First-principles data

- RhPd₃Cu₁₂ (P4/mmm, no. 123): r²SCAN nearest neighbours (Cu–Cu) 2.58 Å, nearest neighbours (Rh–Cu) 2.58 Å, nearest neighbours (Pd–Cu) 2.59 Å
- Na₃DyCl₆ (P2₁/c, no. 14), Mg substituting for Na (Mg_Na), site 2a: 0 0 0: r2SCAN+rVV10 with HSE06 band edges (remark: further charges may be stable) unpaired electrons (charge +1) 0.00, unpaired electrons (charge 0) 1